With G0W0@HSE06 with spin-orbit coupling, we obtain for Pd<sub>2</sub>AgBi [Fm-3m] a G0W0 class margin of 0.97 eV.
With G0W0@HSE06 with spin-orbit coupling, we obtain for BiGeTe [P-3m1] (start: HSE06) a G0W0 class margin of 0.25 eV, an E<sub>inv</sub> (G0W0, negative for inverted bands) of -0.92 eV and a lasting inversion energy E<sub>inv</sub> at the G_0W_0 level of -0.25 eV.
With G0W0@HSE06 with spin-orbit coupling, we obtain for LiInGeAs [R-3m] (start: HSE06) a G0W0 class margin of 0.18 eV, an E<sub>inv</sub> (G0W0, negative for inverted bands) of 0.18 eV and a lasting inversion energy E<sub>inv</sub> at the G_0W_0 level of 0.18 eV.
With G0W0@HSE06 with spin-orbit coupling, we obtain for Bi2PoTeSe [R-3m] (start: HSE06) a G0W0 class margin of 0.05 eV, an E<sub>inv</sub> (G0W0, negative for inverted bands) of -1.35 eV and a lasting inversion energy E<sub>inv</sub> at the G_0W_0 level of -0.05 eV.